Crystal  Symmetry  System  Functional  Remark  Result
LaYNi₂Ge₄  No. 38  -  r²SCAN  -  volume 18.5 Å³ per atom
Li5AsS4Br2  Amm2  -  HSE  -  calculated band gap 3.22 eV
CdSb₂O₆  No. 162  -  HSE  -  static dielectric constant 10.3
CaRh2Al3  Cmcm  -  r²SCAN  -  interband ε2 (3 eV) 6.8; interband ε2 (5 eV) 7.2
Y2WMoSi2C  Cm  -  r²SCAN  -  bulk modulus 150 GPa
W₀.₅B₀.₂₆Ta₀.₂₄ amorphous alloy  -  -  r²SCAN  a learned potential made the glass  density 16.2 g/cm³
Zr3Ir2AuZn3  P-62m  -  r²SCAN  -  plasma frequency 3.06 eV; rms Fermi velocity 3.57 ×10⁵ m/s; resistivity times mean free path 20.6 ×10⁻¹⁶ Ω m²; lowest plasma frequency 2.70 eV; highest plasma frequency 3.67 eV; resistivity times mean free path along best axis 15.0 ×10⁻¹⁶ Ω m²
Pt₂NiCu₉  No. 65  under biaxial strain of +4.5% in the (001) plane  r²SCAN  -  lattice constant a 5.389 Å; lattice constant b 16.17 Å; lattice constant c 3.371 Å; density 11.54 g/cm³; mean distance to the nearest neighbour 2.520 Å; shortest distance from Cu to its first shell of neighbours 2.474 Å